Simulation summary

Compound, Symmetry, Functional, Result
AuK5Cl4, "C2/m, No. 12", rev-vdW-DF2, volume of the conventional unit cell (Z = 2) 638.0 Å³
AlZnCsP2, "C2/m, No. 12", PET-MAD-S 1.6 (machine-learned potential), conventional cell volume 514.4 Å³; number of atoms in the cell 20
Hf2CN, "P4/mmm, No. 123", r2SCAN, unit cell volume 48.12 Å³; number of atoms in the cell 4
CsNi2SiAsO7, R-3, r2SCAN+U+rVV10, volume of the conventional unit cell (hexagonal axes) 955.4 Å³; number of atoms in the cell 72
AuPtTi, "I4mm, No. 107", SevenNet-0 (machine-learned potential), unit cell volume 98.61 Å³; number of atoms in the cell 6
Mg2Cd3Te5, "R3m, No. 160", r2SCAN, volume of the conventional unit cell (hexagonal axes) 1040 Å³; number of formula units Z 3
InNiTh, "P-62m, No. 189", r2SCAN+rVV10, conventional cell volume 190.3 Å³; number of atoms in the cell 9
Sc5Ga4, C2/m, PBEsol, conventional cell volume (18 atoms) 342.2 Å³